Computed values

tetragonal YRh2Au [No. 123] by DFT (r2SCAN) -> Y 4d PDOS at EF (states/eV/Y atom) 0.38, Rh 4d PDOS at EF (states/eV/Rh atom) 0.99, Au 5d PDOS at EF (states/eV/Au atom) 0.15
Ba2ZnIn4Al3 [P-4m2] by DFT (r2SCAN) -> n(In 5p) per atom summed over filled states 2.5, In 5p-band center vs. EF (occupied states) -2.64 eV, n(Al 3p) per atom summed over filled states 2.4, Al 3p-band center vs. EF (occupied states) -2.85 eV
Hf2Mn [C2/m] by DFT (r2SCAN) -> ωp 2.29 eV, square root of the mean-square Fermi velocity 2.35 ×10⁵ m/s, figure of merit ρ0λ 24.4 ×10⁻¹⁶ Ω m², minimum plasma energy ħω_p 1.09 eV, largest principal plasma frequency 3.41 eV, resistivity × MFP along the best axis 11.9 ×10⁻¹⁶ Ω m²
orthorhombic Ti2Mn [No. 63] by DFT (r2SCAN) -> ρλ along the worst axis 43.1 ×10⁻¹⁶ Ω m²